[GGA-PBEsol] NiV2O6 [Amm2], (010) surface, 8.0 Å film (remark: doubtful): work function = 6.56 eV
[r²SCAN] Mg6Ca3Ge2Si3 [P63/m]: volume = 21.8 Å³ per atom
[r²SCAN] TiNdLiO4 [P4/nmm]: isochoric specific heat at 298 K = 0.507 J/(g K)
[HSE06 + spin-orbit coupling] CaCuSb [P63/mmc]: undoped Seebeck coefficient (a, 300 K) = 63 μV/K, undoped Seebeck coefficient (a, 600 K) = 26 μV/K, undoped Seebeck coefficient (a, 900 K) = 22 μV/K, undoped Seebeck coefficient (c, 300 K) = -108 μV/K, undoped Seebeck coefficient (c, 600 K) = -135 μV/K, undoped Seebeck coefficient (c, 900 K) = -148 μV/K
[TASK] ThCaRb2Se4 [P2/m]: hole mass (harmonic mean over directions) = 1.332 m_e
[r²SCAN] pseudobrookite Ti2MgO5, (023)-oriented surface, outermost layer O, subsurface O and O: outer atoms move out from slab middle (O) = 0.02 Å
[r2SCAN+rVV10 with HSE06 band edges] Fm-3m Cu(100)/Pnnm RuAs2(101) Schottky contact (remark: this method failed a lab check: a barrier's change between two metals on one substrate): electron barrier = 0.526 eV, hole barrier = 0.472 eV
[r²SCAN] ScPtF6 [P-1]: bulk modulus = 24 GPa
[HSE] Sn4GeTe5 [R-3m]: calculated smallest direct gap = 0.243 eV
[HSE06 + spin-orbit coupling] ScCuSeS [C2/m], holes: Seebeck coefficient at 900 K (doping 1e+18 per cm³) = 622 μV/K, Seebeck coefficient at 900 K (doping 1e+19 per cm³) = 426 μV/K, Seebeck coefficient at 900 K (doping 1e+20 per cm³) = 251 μV/K, Seebeck coefficient at 900 K (doping 1e+21 per cm³) = 130 μV/K
[HSE06 + spin-orbit coupling] Ba(ClO4)2 [Fddd], holes (remark: The holes are so heavy that they may hop rather than move in bands, which the calculation assumes): highest power factor over relaxation time (300 K) = 12 ×10¹⁰ W/(m K² s), highest power factor over relaxation time (600 K) = 14 ×10¹⁰ W/(m K² s), highest power factor over relaxation time (900 K) = 13 ×10¹⁰ W/(m K² s)
[r2SCAN+rVV10 with HSE06 band edges] Cc Ga2Se3(010) on P42/mnm MgF2(100): valence offset (film less substrate) = 5.87 eV, conduction offset (film less substrate) = -1.70 eV